formula, symmetry, functional, remark, result
cubic Sr₂FeTeO₆, "Fm3̄m, no. 225", WC, another spin order may be lower, total moment μ_tot 4.14 μB per formula unit
CsCl-type RuGa, -, RPBE, -, total magnetic moment per formula unit 0.00 μB
cubic Co-Be compound CoBe₃, "Fm3̄m, no. 225", r²SCAN, the magnetic order is undecided, total moment μ_tot 0.00 μB per formula unit
monoclinic Ba₃CuRu₂O₉ (barium copper ruthenium oxide), "C2/m, no. 12", r²SCAN, -, magnetic moment per formula unit 0.00 μB
orthorhombic Ag₂NiCrF₇ (silver nickel chromium fluoride), "Imma, no. 74", r²SCAN, -, magnetic moment 5.00 μB/formula unit
Tl2PtF6, P-3m1, GGA-PBE, -, magnetic moment per formula unit 0.00 μB
full-Heusler Rh₂MnGe, -, r²SCAN, -, magnetic moment per formula unit 5.01 μB
rhombohedral La₂ThO₅ (lanthanum thorium oxide), "R3̄m, no. 166", r²SCAN, -, magnetic moment per formula unit 0.00 μB